{"compound": "In2Ga2AlAs5", "space_group": "I-4m2", "method": "PBEsol", "minimum optical phonon frequency ω_min at the Γ point (imaginary modes negative) [1/cm]": 46.47, "mean coefficient of linear thermal expansion at T = 300 K [ppm/°C]": 4.516, "Grüneisen constant γ at 300 K": 0.555, "constant-pressure heat capacity at 300 K [J/(mol K)]": 233.2, "entropy at 298.15 K [J/(mol K)]": 352.6}
{"compound": "In2PSb", "space_group": "C2/m", "method": "PBEsol", "minimum optical phonon frequency ω_min at the Γ point (imaginary modes negative) [1/cm]": 78.72, "mean coefficient of linear thermal expansion at T = 300 K [ppm/°C]": 17.80, "Grüneisen constant γ at 300 K": 2.079, "constant-pressure heat capacity at 300 K [J/(mol K)]": 101.12, "entropy at 298.15 K [J/(mol K)]": 176.60}
{"compound": "SnGe2SiO8", "space_group": "Cmmm, #65", "method": "r²SCAN", "minimum optical phonon frequency ω_min at the Γ point (imaginary modes negative) [1/cm]": 163.3, "mean coefficient of linear thermal expansion at T = 300 K [ppm/°C]": 4.827, "Grüneisen constant γ at 300 K": 1.218, "constant-pressure heat capacity at 300 K [J/(mol K)]": 201.1, "entropy at 298.15 K [J/(mol K)]": 156.8}
{"compound": "half-Heusler CdLiP", "space_group": "F-43m, #216", "method": "PET-OMAD-S (machine-learned potential)", "minimum optical phonon frequency ω_min at the Γ point (imaginary modes negative) [1/cm]": 210.7, "mean coefficient of linear thermal expansion at T = 300 K [ppm/°C]": 18.74, "Grüneisen constant γ at 300 K": 1.634, "constant-pressure heat capacity at 300 K [J/(mol K)]": 69.69, "entropy at 298.15 K [J/(mol K)]": 89.25}